DFT results

BaSrLaRuO$_6$ [R3, rhombohedral]
functional: optB88-vdW
remark: another spin order may be lower
magnetic moment: 3.0 μB per formula unit

VPdSi [Pnma, orthorhombic]
functional: GGA-PBEsol
magnetic moment: 0.00 μB per formula unit

BiY$_2$FeO$_6$ [R3, rhombohedral]
functional: GGA-PBEsol
remark: not the ground state
magnetic moment: 5.0 μB per formula unit

LiMnFeSiN$_4$ [I$\bar{4}$, tetragonal]
functional: r²SCAN
remark: the magnetic order is undecided
magnetic moment: 2.0 μB per formula unit

ZrAg [Cmcm, orthorhombic]
functional: r²SCAN
magnetic moment: 0.3 μB per formula unit

antiperovskite Ca3BiN [Pm-3m]
functional: r2SCAN+rVV10
magnetic moment: 0.00 μB per formula unit

Pa$_2$MnSi$_4$ [Amm2, orthorhombic]
functional: r²SCAN
remark: the magnetic order is undecided
magnetic moment: 1.30 μB per formula unit

GaAl3O6 [P-1]
functional: r²SCAN
magnetic moment: 0.00 μB per formula unit

Li2Pd2PtS4 [C2/m]
functional: r2SCAN+rVV10
magnetic moment: 0.00 μB per formula unit

NiRh$_4$Ir$_2$Pt$_2$ [C2/m, monoclinic]
functional: r²SCAN
magnetic moment: 0.00 μB per formula unit

VBO$_4$ [C222$_1$, orthorhombic]
functional: r²SCAN
magnetic moment: 0.00 μB per formula unit

L21 Co$_2$MnAl
functional: r²SCAN
magnetic moment: 4.14 μB per formula unit

Ta10NbPd [P4/mmm]
functional: GGA-PBEsol
magnetic moment: 0.00 μB per formula unit

C10H8B2F2 [P-1]
functional: r2SCAN+D4
magnetic moment: 0.00 μB per formula unit

ScFeIn [I4mm, tetragonal]
functional: GGA-PBEsol
remark: another spin order may be lower
magnetic moment: 1.07 μB per formula unit

Mg$_2$NiH$_4$ [C2/m, monoclinic]
functional: r²SCAN
magnetic moment: 0.00 μB per formula unit